DFT results

| Formula | Symmetry | Theory | Volume of the conventional unit cell [Å³] | Number of atoms in the cell |
|---|---|---|---|---|
| Ti3B20O6N20 | P1 | r2SCAN | 484.1 | 49 |